Computed values

Task: estimate the M06-SX result for trigonal IrAl3 (space group P-3m1, #164).
Answer: DOS within ~0.2 eV of E_F 0.301 states/eV per atom

Q: What does PBEsol give for the (110) surface plane of orthorhombic K2Pd2CoS4 (space group Fmmm, #69) (7.9 Å thick film)?
A: The DOS within ~0.2 eV of E_F is 0.584 states/eV per atom, the spin polarization near E_F is -87.58 % and the largest local spin magnetic moment μ_spin is 1.444 Bohr magnetons.

Q: What does optB86b-vdW give for monoclinic In2Mg (space group C2/m, #12) (remark: doubtful)?
A: The DOS within ~0.2 eV of E_F is 0.422 states/eV per atom.

Q: What does r²SCAN+SOC give for rhombohedral Ta5C3As2 (space group R-3m, #166)?
A: The DOS within ~0.2 eV of E_F is 0.372 states/eV per atom.

Task: estimate the OFR2 result for tetragonal HfAuAg (space group I4mm, #107).
Answer: DOS within ~0.2 eV of E_F 0.508 states/eV per atom and mean Fermi velocity ⟨v_F⟩ 2.458 10⁵ m/s

Task: estimate the HSE12s+SOC result for trigonal Ni2Ag2In5Bi (space group P3m1, #156).
Answer: DOS within ~0.2 eV of E_F 0.361 states/eV per atom

Q: What does LDA give for hexagonal Co4PtNi (space group P6/mmm, #191) (at p = 6 GPa)?
A: The DOS within ~0.2 eV of E_F is 1.178 states/eV per atom, the spin polarization near E_F is -76.70 % and the largest local spin magnetic moment μ_spin is 1.692 Bohr magnetons.

Task: estimate the HSEsol result for orthorhombic CaYGe2 (space group Amm2, #38) (in the unit cell of CaYSi2).
Answer: DOS within ~0.2 eV of E_F 0.422 states/eV per atom and mean Fermi velocity ⟨v_F⟩ 4.607 10⁵ m/s

Measurements on MnPd (CuAuI type, P4/mmm) find an ordered moment of 4.4 μB (for Mn, 298 K, neutron diffraction).
Q: What does TM give for B2 MnPd (remark: not the ground state)?
A: The DOS within ~0.2 eV of E_F is 0.544 states/eV per atom, the spin polarization near E_F is -51.00 % and the largest local spin magnetic moment μ_spin is 3.948 Bohr magnetons.

Task: estimate the r²SCAN result for orthorhombic Zr2Fe2Al (space group Immm, #71) ([100] axis strained uniaxially by +3%).
Answer: DOS within ~0.2 eV of E_F 0.638 states/eV per atom, total energy per atom referenced to zero strain 6.004 meV atom⁻¹ and uniaxial stress (tension positive) 4.093 GPa

Q: What does r²SCAN+SOC give for YCu2Si (space group P63/mmc)?
A: The DOS within ~0.2 eV of E_F is 0.482 states/eV per atom.

Q: What does LDA give for cubic Mn2CoSn (space group F-43m, #216) (at p = 15 GPa)?
A: The DOS within ~0.2 eV of E_F is 0.988 states/eV per atom, the mean Fermi velocity ⟨v_F⟩ is 1.122 10⁵ m/s, the spin polarization near E_F is 88.95 % and the largest local spin magnetic moment μ_spin is 2.468 Bohr magnetons.

Task: estimate the HLE17 result for L12 TiRh3 (sheared by +5.4% between the [110] and [001] axes).
Answer: DOS within ~0.2 eV of E_F 0.999 states/eV per atom and mean Fermi velocity ⟨v_F⟩ 3.818 10⁵ m/s

Task: estimate the r²SCAN+SOC result for rhombohedral Pd4Ag (space group R-3m, #166).
Answer: DOS within ~0.2 eV of E_F 1.498 states/eV per atom

Q: What does WC give for cubic ScPtAgAl (space group F-43m, #216) (in the unit cell of ScPtCuAl)?
A: The DOS within ~0.2 eV of E_F is 0.448 states/eV per atom and the mean Fermi velocity ⟨v_F⟩ is 5.741 10⁵ m/s.

Task: estimate the WC result for the (100) surface plane of orthorhombic Y3GaSi3 (space group Imm2, #44) (9.7 Å thick film).
Answer: DOS within ~0.2 eV of E_F 0.655 states/eV per atom

Q: What does PBEsol give for cubic Sc2RhCu (space group Fm-3m, #225)?
A: The DOS within ~0.2 eV of E_F is 0.656 states/eV per atom, the mean Fermi velocity ⟨v_F⟩ is 5.294 10⁵ m/s, the isotropic shear modulus μ (Hill approximation) is 44.05 GPa, the VRH Young's modulus is 118.1 GPa, the stiffness matrix element C11 is 169.5 GPa and the stiffness matrix element C12 is 100.7 GPa.

Q: What does HSE06 give for tetragonal In2Al (space group P4/mmm, #123)?
A: The DOS within ~0.2 eV of E_F is 0.420 states/eV per atom.

Q: What does r²SCAN give for Zr3AgZn2 (space group P4/mmm) (-0.8% biaxial strain in the (001) plane)?
A: The DOS within ~0.2 eV of E_F is 0.576 states/eV per atom, the total energy per atom referenced to zero strain is 0.515 meV atom⁻¹ and the average in-plane stress (σ_xx + σ_yy)/2 (tensile > 0) is -0.566 GPa.

Q: What does HSE06 give for hexagonal SrAuSb (space group P-6m2, #187)?
A: The DOS within ~0.2 eV of E_F is 0.176 states/eV per atom, the mean Fermi velocity ⟨v_F⟩ is 4.392 10⁵ m/s, the isotropic shear modulus μ (Hill approximation) is 26.96 GPa, the VRH Young's modulus is 69.06 GPa, the stiffness matrix element C11 is 122.4 GPa and the stiffness matrix element C12 is 56.63 GPa.

Q: What does LDA give for monoclinic Hf2SnSe4Te2 (space group C2/m, #12) (in the unit cell of Hf2TiSe4Te2)?
A: The DOS within ~0.2 eV of E_F is 0.258 states/eV per atom.

Task: estimate the r²SCAN+D3(BJ)-ATM+SOC result for tetragonal SbSO (space group I4/mmm, #139) ([110] axis strained uniaxially by -2%).
Answer: DOS within ~0.2 eV of E_F 0.054 states/eV per atom, total energy per atom referenced to zero strain 4.610 meV atom⁻¹ and uniaxial stress (tension positive) -4.287 GPa

Q: What does SCAN give for tetragonal MgCdZn2 (space group I4/mmm, #139)?
A: The DOS within ~0.2 eV of E_F is 0.289 states/eV per atom.

Q: What does PBEsol give for rhombohedral MgV2TaO6 (space group R3, #146)?
A: The DOS within ~0.2 eV of E_F is 0.593 states/eV per atom, the spin polarization near E_F is 98.58 % and the largest local spin magnetic moment μ_spin is 2.058 Bohr magnetons.

Q: What does WC+SOC give for hexagonal PtCu3 (space group P6_3/mmc, #194)?
A: The DOS within ~0.2 eV of E_F is 0.398 states/eV per atom.

Q: What does optB88-vdW give for orthorhombic Ca2ZnSi (space group Amm2, #38)?
A: The DOS within ~0.2 eV of E_F is 0.550 states/eV per atom and the mean Fermi velocity ⟨v_F⟩ is 3.214 10⁵ m/s.

Task: estimate the optB88-vdW result for orthorhombic La2ZrScGe2 (space group Immm, #71) (at p = 8 GPa).
Answer: DOS within ~0.2 eV of E_F 1.243 states/eV per atom

Task: estimate the optB86b-vdW result for tetragonal RuPdP (space group P4/nmm, #129) (in the unit cell of CoPdP).
Answer: DOS within ~0.2 eV of E_F 0.709 states/eV per atom

Task: estimate the PBEsol result for orthorhombic SrPdNiGa5 (space group Imm2, #44).
Answer: DOS within ~0.2 eV of E_F 0.296 states/eV per atom

Q: What does r²SCAN give for EuTi2Ir2 (space group I4/mmm) (on the lattice of CaTi2Ir2)?
A: The DOS within ~0.2 eV of E_F is 1.104 states/eV per atom, the spin polarization near E_F is 46.39 % and the largest local spin magnetic moment μ_spin is 6.839 Bohr magnetons.

Q: What does r²SCAN-L give for cubic Cs2NaWF6 (space group Fm-3m, #225)?
A: The DOS within ~0.2 eV of E_F is 1.634 states/eV per atom.

Q: What does PBEsol give for trigonal PdAu2InSb (space group P3m1, #156)?
A: The DOS within ~0.2 eV of E_F is 0.355 states/eV per atom.